Simulation summary

Crystal, Symmetry, Functional, Magnetic moment [μB/atom]
Y2FeGa8, P4/mmm, r2SCAN meta-GGA, 0.00